## Li2CoInO4 [P2/c], pair: Co In
a learned potential results
lowest two-atom swap energy from a machine-learned potential (MLIP-relaxed cells, no DFT relaxation): 0.26 eV
machine-learned potential energy difference, lowest competing ordering minus the given structure, in cells relaxed by that potential and not by DFT (smallest cells, or any size if clearly below that structure): -6 meV/atom